H1 Sr1 Zn1 in #62 was studied in r2SCAN+rVV10, where its total spin moment equals 0.00 μB per formula unit.
NiPS in P21/c was studied in r²SCAN, where its total spin moment equals 0.85 μB per formula unit.
Within r²SCAN, Ge2 Nd1 Ni1 in #63 (remark: 4f moments left out) is found to have a total spin moment of 0.00 μB per formula unit.
Ba1 Hg1 In2 Pt1 in #107 was studied in r2SCAN+rVV10, where its total spin moment equals 0.00 μB per formula unit.
iron monoaluminide in #123 was studied in r²SCAN, where its total spin moment equals 0.00 μB per formula unit.
Hf2CoIr2CuGa2 in P-4m2 was studied in r²SCAN, where its total spin moment equals 0.00 μB per formula unit.
Within r²SCAN, Cd1 Pt1 Sc2 in #225 is found to have a total spin moment of 0.00 μB per formula unit.
Within r2SCAN+rVV10, luzonite-type InGa3As4 is found to have a total spin moment of 0.00 μB per formula unit.